First-principles data

monoclinic HfO2, nearest-neighbor Y_Hf–F_O pair | HSE06 | (0/1+) thermodynamic transition level above the valence band edge: 0.23 eV | (0/1+) thermodynamic transition level below the conduction band edge: 5.45 eV | (1-/0) thermodynamic transition level above the valence band edge: 5.64 eV | (1-/0) thermodynamic transition level below the conduction band edge: 0.05 eV
TiW5(1 1 0) surface (Cmmm, No. 65), terminated by W over W, W, W and W | r2SCAN | vacuum work function: 4.3 eV
NP2Sc6 (P2_1/c, No. 14) | r2SCAN | minimum Sc–N interatomic distance: 2.22 Å | minimum Sc–P interatomic distance: 2.63 Å
Au5Cu3 (Cmmm, No. 65) | r2SCAN | ρλ product along the least favorable axis: 10.7 ×10⁻¹⁶ Ω m²
F-43m AgI(110) on Fd-3m Si(110) | r²SCAN+rVV10 with HSE06 band edges | VBO (AgI relative to Si): -0.180 eV | CBO (AgI relative to Si): 0.980 eV
BrI2NbO (C2, No. 5) | r²SCAN+rVV10 | C46: 0.7 GPa
CuRh2Sb (I4/mmm, No. 139) | r2SCAN | mean Bader charge on rhodium atoms: -0.44 e | mean Bader charge on copper atoms: 0.25 e | mean Bader charge on antimony atoms: 0.63 e
ScZn2Al (P4/mmm) | r2SCAN | magnitude of the Zn quadrupole coupling constant: 6.60 MHz | highest-frequency Zn NQR line: 1.86 MHz | electric field gradient Vzz at Al: 2.14 ×10²¹ V/m² | EFG asymmetry parameter η at the Al site: 0.00 | magnitude of the Al quadrupole coupling constant: 7.59 MHz | highest-frequency Al NQR line: 2.28 MHz
Cu2Ge4La3Rh2 (Immm, No. 71) | r2SCAN | ρλ product along the least favorable axis: 21.6 ×10⁻¹⁶ Ω m²
GdScSi (I4/mmm, No. 139) | r2SCAN | Gd local moment: 7.32 μ_B | Sc local moment: 0.19 μ_B | Si local moment: -0.11 μ_B
monoclinic RbTaO3 (C2/m), Cl on O's site, site 4i at 0.33 0 0.91 | r²SCAN with HSE06 band edges | (0/1+) thermodynamic transition level above the valence band edge: 4.25 eV | (0/1+) thermodynamic transition level below the conduction band edge: 0.88 eV
GeNiY2 (P2_1/m, No. 11) | r2SCAN | electric field gradient Vzz at Ni: 7.72 ×10²¹ V/m² | EFG asymmetry parameter η at the Ni site: 0.11 | magnitude of the Ni quadrupole coupling constant: 30.2 MHz | highest-frequency Ni NQR line: 15.1 MHz | electric field gradient Vzz at Ge: -2.39 ×10²¹ V/m² | EFG asymmetry parameter η at the Ge site: 0.38
GeLi4S4 (Pnma, No. 62) | r2SCAN | G: 18 GPa | Young's modulus of elasticity: 45 GPa
Cs3F9K2Np (P-3m1, No. 164) | r²SCAN+U | Np 5f orbital occupancy per atom: 3.7 | band center ε_5f − E_VBM of occupied Np states: -0.81 eV | F 2p orbital occupancy per atom: 5.6 | band center ε_2p − E_VBM of occupied F states: -2.76 eV
Ga3Mn2V (P4/mmm, No. 123) | r2SCAN | density ρ: 7.408 g/cm³ | nearest-neighbor distance averaged over all atoms: 2.686 Å | unit-cell edge length a: 2.695 Å | lattice constant c: 11.42 Å | mean distance between the vanadium site and the 12 closest atoms: 2.705 Å
Sc3GaO6 (Cmc21), holes | HSE06 with spin–orbit coupling | maximum S²σ/τ at room temperature for abs(S) ≥ 100 μV/K: 8.0 ×10¹⁰ W/(m K² s)